* NiFe3Cr2(PO4)6 (P1, No. 1): HSE06 highest Fe on-site moment magnitude within atom-centered spheres 4.00 Bohr magnetons, highest Cr on-site moment magnitude within atom-centered spheres 2.53 Bohr magnetons, highest Ni on-site moment magnitude within atom-centered spheres 2.11 Bohr magnetons, highest O on-site moment magnitude within atom-centered spheres 0.23 Bohr magnetons
* CsF2 (I4/mmm, No. 139): r²SCAN lowest optical phonon frequency at Γ (imaginary shown as negative) 118.5 cm-1
* Pb4Ti2Sb2O13 (Imm2, No. 44): r2SCAN+rVV10 crystallographic density Dx 8.12 g/cm^3, formation energy ΔEcp relative to the most competing phases -30 meV/atom, cohesive energy (E_coh) 5.18 eV atom⁻¹
* KPrS2 (10-17) (R-3m, No. 166): r2SCAN+rVV10 E_surf 0.6 J/m^2
* rhombohedral As, uniaxial strain ∥ [11-20]: -3%, transverse dimensions constant: r2SCAN+D3(BJ) mean nearest-neighbour distance 2.483 Å, min. As–1NN distance 2.483 Å, longest As bond length in the first coordination shell 2.514 Å
* amorphous hafnium aluminum zirconium oxide (Al/(Hf+Al+Zr) = 0.22, Zr/(Hf+Al+Zr) = 0.08): r2SCAN+rVV10 (remark: a learned potential made the glass) minimum thermal conductivity at room temperature (Cahill-Pohl model) 0.98 W m⁻¹ K⁻¹, Cahill-Pohl lower limit to the thermal conductivity at high T 1.1 W m⁻¹ K⁻¹, longitudinal acoustic (LA) sound velocity vLA 5.08 km s⁻¹, transverse elastic wave velocity 2.66 km s⁻¹
* Y4SiGeTe2 (Imma, No. 74), Imma site ordering, fraction of unlike pairs = 46%: PET-OMAD-S (machine-learned potential) ΔHf -1.2 eV atom⁻¹
* Zn2GeAs4 (101) (Pnma, No. 62), terminated by Zn2As over As, from the bulk band edges: HSE06 surface EA 3.8 eV
* Ge3Bi2Se2Te4 (R3m): OFR2 (remark: doubtful: it includes the strain energy of another functional's geometry) ΔHf -0.1 eV atom⁻¹
* Fm-3m VH2(111) on Pnma Pt2Ge3(100): r2SCAN+rVV10 shortest nearest-neighbor distance across the interface 1.77 Å
* Sr2GaIrO6 (P21/c, No. 14): r²SCAN hole effective mass at 7 degrees from the direction perpendicular to the ab plane 4.3 mₑ, m* of holes at 7° from the a-axis 5.7 mₑ, hole effective mass along the b axis 6.2 mₑ
* Ti4V2Ga2Ge4C3 (C2), (001) surface: r²SCAN E_surf 0.3 J/m^2